We ran B3LYP on O$_{32}$TiV$_7$Y$_8$ (I-4) (remark: the magnetic order is undecided) and found that its total spin moment is 1.00 μB per formula unit.
When lithium praseodymium antimonide (Li3PrSb2) (P-3m1) is calculated with WC (remark: other calculations of this phase find no net moment), the total magnetic moment per formula unit is 2.00 μB.
When lithium molybdate(IV) (P-1) is calculated with r2SCAN+U+rVV10, the net magnetic moment is 0.00 μB/formula unit.
When AlInS$_3$ (Cc) is calculated with hybrid DFT (HSE06), the net moment is 0.00 μB/formula unit.
We ran DFT (r2SCAN) on CsO$_8$RuS$_2$ (R-3) and found that its total spin moment per formula unit is 0.00 μB.
We ran AM05 on Co$_4$Fe$_8$Ge$_3$Sn (P-43m) (remark: another spin order may be lower) and found that its total spin moment is 20.60 μB per formula unit.
We ran DFT (PBE) on Fe3In (Pm-3m) and found that its M$_{tot}$ is 7.06 μB per formula unit.
When MoFe2Pt3 (P4/mmm) is calculated with MS-B86bl (remark: other calculations of this phase find no net moment), the net magnetic moment is 6.85 μB/formula unit.
We ran r2SCAN+D4 on C3H8S2 (P21/c) and found that its net moment per formula unit is 0.00 μB.
When CaMg (Pm-3m) is calculated with DFT (LDA), the net moment is 0.00 μB/formula unit.
We ran DFT (r2SCAN) on AlGa$_3$O$_3$ (P-3) and found that its net moment per formula unit is 0.00 μB.
We ran r2SCAN+rVV10 on La2V5Sb3 (Cmcm) (remark: the magnetic order is undecided) and found that its magnetic moment is 0.00 μB/formula unit.
We ran DFT (PBEsol) on AlCoPt (P6$_3$/mmc) (remark: another spin order may be lower) and found that its total magnetic moment is 0.82 μB per formula unit.
We ran r2SCAN+rVV10 on O$_8$Pa$_3$Tl (R-3m) and found that its total spin moment is 0.00 μB per formula unit.
When O$_9$Si$_4$Sr (P2$_1$) is calculated with DFT (r2SCAN), the total spin moment is 0.00 μB per formula unit.
We ran DFT (PBEsol) on CInMnTi (P6$_3$mc) (remark: another spin order may be lower) and found that its M$_{tot}$ is 1.05 μB per formula unit.
When CaF$_8$MoNa$_2$ (Pmmm) is calculated with r2SCAN+U, the total spin moment is 2.00 μB/formula unit.
We ran hybrid DFT (HSE06) on Co$_5$Rh (P4/mmm) (remark: another spin order may be lower) and found that its M$_{tot}$ is 10.45 μB per formula unit.
When K5BiMoO4 (P-1) is calculated with DFT (r2SCAN), the M$_{tot}$ is 0.00 μB per formula unit.
We ran r2SCAN+D4 on CdCuO$_6$Se$_2$ (P2$_1$/c) (remark: in its own antiferromagnetic order) and found that its total spin moment is 0.00 μB per formula unit.
When C$_4$Hf$_5$Pb$_2$ (P-3m1) is calculated with DFT (r2SCAN), the magnetic moment is 0.00 μB/formula unit.
We ran hybrid DFT (HSE06) on HfMo2Ti2S5Se5 (Cm) (remark: another spin order may be lower) and found that its total magnetic moment is 3.83 μB per formula unit.
When HfTaTe$_6$V (P3m1) is calculated with DFT (LDA) (remark: another spin order may be lower), the magnetic moment per formula unit is 0.76 μB.
We ran r2SCAN+rVV10 on Li2ZrBr6 (P-31m) and found that its net magnetic moment is 0.00 μB per formula unit.
When CuGe$_2$LaLi (I-4m2) is calculated with DFT (r2SCAN), the magnetic moment is 0.00 μB/formula unit.
When AuCaY$_2$ (Cmcm) is calculated with DFT (r2SCAN), the net moment is 1.02 μB/formula unit.
When YSc3O6 (Ia-3) is calculated with hybrid DFT (HSE06), the net magnetic moment is 0.00 μB/formula unit.
When Ba$_3$In$_2$Te$_4$ (P-3m1) is calculated with r2SCAN+rVV10, the magnetic moment per formula unit is 0.00 μB.
When Hf$_2$O$_5$Sr (Immm) is calculated with DFT (r2SCAN), the total spin moment per formula unit is 0.00 μB.
When GaAsO4 (C2221) is calculated with DFT (r2SCAN), the total spin moment is 0.00 μB/formula unit.
When Ba(C$_6$H$_4$O$_2$N)(NO$_3$) (P-1) is calculated with r2SCAN+rVV10, the total magnetic moment is 0.00 μB/formula unit.
We ran DFT (PBEsol) on IrNi$_3$ (Pmm2) (remark: doubtful) and found that its net magnetic moment is 2.32 μB/formula unit.